DFT results

ThHTeI (R3m) was studied in r2SCAN+rVV10, where its S_vib(50 K) equals 23.6 J/(mol K), its S_vib(100 K) equals 59.6 J/(mol K), its S_vib(200 K) equals 106.8 J/(mol K), its S_vib(298 K) equals 137.6 J/(mol K), its S_vib(600 K) equals 197.6 J/(mol K) and its S_vib(1000 K) equals 246.0 J/(mol K). AgFeV2O7 (P-1) was studied in r2SCAN+U, where its S_vib(50 K) equals 25 J/(mol K), its S_vib(100 K) equals 75 J/(mol K), its S_vib(200 K) equals 169 J/(mol K), its S_vib(298 K) equals 245 J/(mol K), its S_vib(600 K) equals 407 J/(mol K) and its S_vib(1000 K) equals 539 J/(mol K). FeOF3 (P-1) was studied in r2SCAN+U+rVV10, where its S_vib(50 K) equals 17.0 J/(mol K), its S_vib(100 K) equals 46.0 J/(mol K), its S_vib(200 K) equals 96.0 J/(mol K), its S_vib(298 K) equals 134.0 J/(mol K), its S_vib(600 K) equals 211.5 J/(mol K) and its S_vib(1000 K) equals 272.5 J/(mol K). As2SeS2 (P21/c) was studied in r2SCAN+rVV10, where its S_vib(50 K) equals 25.5 J/(mol K), its S_vib(100 K) equals 65.0 J/(mol K), its S_vib(200 K) equals 128.0 J/(mol K), its S_vib(298 K) equals 172.0 J/(mol K), its S_vib(600 K) equals 255.5 J/(mol K) and its S_vib(1000 K) equals 318.0 J/(mol K). Y2(CN2)3 (yttrium cyanamide) (C2/m) was studied in r²SCAN, where its S_vib(50 K) equals 9 J/(mol K), its S_vib(100 K) equals 41 J/(mol K), its S_vib(200 K) equals 117 J/(mol K), its S_vib(298 K) equals 180 J/(mol K), its S_vib(600 K) equals 322 J/(mol K) and its S_vib(1000 K) equals 444 J/(mol K). ordered NiPSe1.5S1.5 (P1) was studied in r2SCAN+rVV10, where its S_vib(50 K) equals 12.5 J/(mol K), its S_vib(100 K) equals 44.0 J/(mol K), its S_vib(200 K) equals 101.0 J/(mol K), its S_vib(298 K) equals 142.5 J/(mol K), its S_vib(600 K) equals 224.0 J/(mol K) and its S_vib(1000 K) equals 286.5 J/(mol K). Within r²SCAN, BaAlF6 (R-3m) is found to have a S_vib(50 K) of 24.8 J/(mol K), a S_vib(100 K) of 73.6 J/(mol K), a S_vib(200 K) of 158.4 J/(mol K), a S_vib(298 K) of 222.4 J/(mol K), a S_vib(600 K) of 350.4 J/(mol K) and a S_vib(1000 K) of 449.6 J/(mol K). Y4C7 (P21/c) was studied in r²SCAN, where its S_vib(50 K) equals 12 J/(mol K), its S_vib(100 K) equals 52 J/(mol K), its S_vib(200 K) equals 138 J/(mol K), its S_vib(298 K) equals 210 J/(mol K), its S_vib(600 K) equals 364 J/(mol K) and its S_vib(1000 K) equals 493 J/(mol K). Within r2SCAN+rVV10, FeMo2O8(O2) (P-1) is found to have a S_vib(50 K) of 30 J/(mol K), a S_vib(100 K) of 84 J/(mol K), a S_vib(200 K) of 192 J/(mol K), a S_vib(298 K) of 281 J/(mol K), a S_vib(600 K) of 471 J/(mol K) and a S_vib(1000 K) of 625 J/(mol K). Within r2SCAN+U, CuNiFeF6 (P42nm) is found to have a S_vib(50 K) of 13.5 J/(mol K), a S_vib(100 K) of 54.9 J/(mol K), a S_vib(200 K) of 145.8 J/(mol K), a S_vib(298 K) of 217.8 J/(mol K), a S_vib(600 K) of 362.7 J/(mol K) and a S_vib(1000 K) of 474.3 J/(mol K). PbSe2O5 (lead diselenite) (P21/c) was studied in r²SCAN, where its S_vib(50 K) equals 36.0 J/(mol K), its S_vib(100 K) equals 84.8 J/(mol K), its S_vib(200 K) equals 163.2 J/(mol K), its S_vib(298 K) equals 222.4 J/(mol K), its S_vib(600 K) equals 343.2 J/(mol K) and its S_vib(1000 K) equals 440.8 J/(mol K). Within r²SCAN, SrF2 (strontium difluoride) (P-62m) is found to have a S_vib(50 K) of 6.0 J/(mol K), a S_vib(100 K) of 23.7 J/(mol K), a S_vib(200 K) of 58.8 J/(mol K), a S_vib(298 K) of 84.6 J/(mol K), a S_vib(600 K) of 134.1 J/(mol K) and a S_vib(1000 K) of 171.6 J/(mol K). When SrF2 (Fm-3m) is measured, the standard entropy is 82.13 J/(mol K) (298 K). Within r²SCAN, La5Pt2O12 (C2/m) is found to have a S_vib(50 K) of 32 J/(mol K), a S_vib(100 K) of 114 J/(mol K), a S_vib(200 K) of 285 J/(mol K), a S_vib(298 K) of 428 J/(mol K), a S_vib(600 K) of 724 J/(mol K) and a S_vib(1000 K) of 958 J/(mol K). Within r²SCAN, alpha-LiGaO2 (R-3m) is found to have a S_vib(50 K) of 1.6 J/(mol K), a S_vib(100 K) of 10.4 J/(mol K), a S_vib(200 K) of 37.6 J/(mol K), a S_vib(298 K) of 64.8 J/(mol K), a S_vib(600 K) of 124.4 J/(mol K) and a S_vib(1000 K) of 173.2 J/(mol K). Within r²SCAN, Ti2B3 (Cmcm) is found to have a S_vib(50 K) of 0.5 J/(mol K), a S_vib(100 K) of 5.0 J/(mol K), a S_vib(200 K) of 28.0 J/(mol K), a S_vib(298 K) of 54.0 J/(mol K), a S_vib(600 K) of 121.0 J/(mol K) and a S_vib(1000 K) of 179.5 J/(mol K). Ga2Ti2O7 (P21/c) was studied in r²SCAN, where its S_vib(50 K) equals 15 J/(mol K), its S_vib(100 K) equals 54 J/(mol K), its S_vib(200 K) equals 135 J/(mol K), its S_vib(298 K) equals 208 J/(mol K), its S_vib(600 K) equals 367 J/(mol K) and its S_vib(1000 K) equals 499 J/(mol K). IrPdB (Fdd2) was studied in r²SCAN, where its S_vib(50 K) equals 8.7 J/(mol K), its S_vib(100 K) equals 27.9 J/(mol K), its S_vib(200 K) equals 60.3 J/(mol K), its S_vib(298 K) equals 84.3 J/(mol K), its S_vib(600 K) equals 132.0 J/(mol K) and its S_vib(1000 K) equals 168.9 J/(mol K). Within r2SCAN+U, Ga2VMoO6 (C2/c) is found to have a S_vib(50 K) of 9 J/(mol K), a S_vib(100 K) of 39 J/(mol K), a S_vib(200 K) of 113 J/(mol K), a S_vib(298 K) of 179 J/(mol K), a S_vib(600 K) of 326 J/(mol K) and a S_vib(1000 K) of 446 J/(mol K). Within r²SCAN, HfVGe (I4/mmm) is found to have a S_vib(50 K) of 6.6 J/(mol K), a S_vib(100 K) of 26.7 J/(mol K), a S_vib(200 K) of 64.2 J/(mol K), a S_vib(298 K) of 90.9 J/(mol K), a S_vib(600 K) of 141.0 J/(mol K) and a S_vib(1000 K) of 178.8 J/(mol K). BeSnN2 (Pna21) was studied in r²SCAN, where its S_vib(50 K) equals 2.8 J/(mol K), its S_vib(100 K) equals 11.6 J/(mol K), its S_vib(200 K) equals 32.8 J/(mol K), its S_vib(298 K) equals 54.4 J/(mol K), its S_vib(600 K) equals 109.2 J/(mol K) and its S_vib(1000 K) equals 156.0 J/(mol K). Ho3Au3Sb4 (I-43d) was studied in r²SCAN, where its S_vib(50 K) equals 80 J/(mol K), its S_vib(100 K) equals 199 J/(mol K), its S_vib(200 K) equals 355 J/(mol K), its S_vib(298 K) equals 451 J/(mol K), its S_vib(600 K) equals 623 J/(mol K) and its S_vib(1000 K) equals 750 J/(mol K). Within r2SCAN+rVV10, ordered SrTe0.25S0.75 (R-3m) is found to have a S_vib(50 K) of 8.0 J/(mol K), a S_vib(100 K) of 26.2 J/(mol K), a S_vib(200 K) of 54.4 J/(mol K), a S_vib(298 K) of 73.0 J/(mol K), a S_vib(600 K) of 107.0 J/(mol K) and a S_vib(1000 K) of 132.4 J/(mol K). Within r²SCAN, BiRh3O6 (Cmmm) is found to have a S_vib(50 K) of 14 J/(mol K), a S_vib(100 K) of 47 J/(mol K), a S_vib(200 K) of 121 J/(mol K), a S_vib(298 K) of 187 J/(mol K), a S_vib(600 K) of 336 J/(mol K) and a S_vib(1000 K) of 457 J/(mol K). RbCuGaF6 (C2) was studied in r²SCAN, where its S_vib(50 K) equals 32.4 J/(mol K), its S_vib(100 K) equals 84.6 J/(mol K), its S_vib(200 K) equals 178.2 J/(mol K), its S_vib(298 K) equals 249.3 J/(mol K), its S_vib(600 K) equals 393.3 J/(mol K) and its S_vib(1000 K) equals 504.9 J/(mol K). Within r²SCAN, KGa(SeO4)2 (C2/m) is found to have a S_vib(50 K) of 26 J/(mol K), a S_vib(100 K) of 78 J/(mol K), a S_vib(200 K) of 178 J/(mol K), a S_vib(298 K) of 257 J/(mol K), a S_vib(600 K) of 430 J/(mol K) and a S_vib(1000 K) of 574 J/(mol K). EuPtSi (P213) was studied in r²SCAN, where its S_vib(50 K) equals 19.5 J/(mol K), its S_vib(100 K) equals 48.3 J/(mol K), its S_vib(200 K) equals 87.9 J/(mol K), its S_vib(298 K) equals 114.6 J/(mol K), its S_vib(600 K) equals 164.7 J/(mol K) and its S_vib(1000 K) equals 202.5 J/(mol K). Within r²SCAN, MgSbF5 (P21/c) is found to have a S_vib(50 K) of 14.7 J/(mol K), a S_vib(100 K) of 50.4 J/(mol K), a S_vib(200 K) of 120.4 J/(mol K), a S_vib(298 K) of 175.7 J/(mol K), a S_vib(600 K) of 287.7 J/(mol K) and a S_vib(1000 K) of 374.5 J/(mol K). MgBeSi2As4 (I-4) was studied in r²SCAN, where its S_vib(50 K) equals 17.6 J/(mol K), its S_vib(100 K) equals 59.2 J/(mol K), its S_vib(200 K) equals 140.8 J/(mol K), its S_vib(298 K) equals 204.0 J/(mol K), its S_vib(600 K) equals 332.8 J/(mol K) and its S_vib(1000 K) equals 432.0 J/(mol K). Within r²SCAN, Be4TeO7 (F-43m) is found to have a S_vib(50 K) of 2 J/(mol K), a S_vib(100 K) of 16 J/(mol K), a S_vib(200 K) of 64 J/(mol K), a S_vib(298 K) of 119 J/(mol K), a S_vib(600 K) of 270 J/(mol K) and a S_vib(1000 K) of 408 J/(mol K). BaBiO(BO3) (Pnma) was studied in r²SCAN, where its S_vib(50 K) equals 21.0 J/(mol K), its S_vib(100 K) equals 58.1 J/(mol K), its S_vib(200 K) equals 120.4 J/(mol K), its S_vib(298 K) equals 168.0 J/(mol K), its S_vib(600 K) equals 267.4 J/(mol K) and its S_vib(1000 K) equals 350.0 J/(mol K). CeRu4P12 (Im-3) was studied in r²SCAN, where its S_vib(50 K) equals 15 J/(mol K), its S_vib(100 K) equals 71 J/(mol K), its S_vib(200 K) equals 223 J/(mol K), its S_vib(298 K) equals 354 J/(mol K), its S_vib(600 K) equals 622 J/(mol K) and its S_vib(1000 K) equals 833 J/(mol K). Na2SrMgBi2 (Pmc21) was studied in r2SCAN+rVV10, where its S_vib(50 K) equals 46.2 J/(mol K), its S_vib(100 K) equals 112.8 J/(mol K), its S_vib(200 K) equals 203.4 J/(mol K), its S_vib(298 K) equals 259.8 J/(mol K), its S_vib(600 K) equals 363.0 J/(mol K) and its S_vib(1000 K) equals 439.2 J/(mol K).